Formula & Symmetry & Theory & Result \\
\hline
SiGe & Imm2, No. 44 & PET-MAD-S 1.6 (machine-learned potential) & unit cell volume 256.7 Å³; number of formula units Z 6; volume per atom 21.39 Å³ \\
Mg$_{6}$S$_{5}$Se & C2/m, No. 12 & r2SCAN & cell volume V (24 atoms) 434.0 Å³; volume per atom 18.08 Å³ \\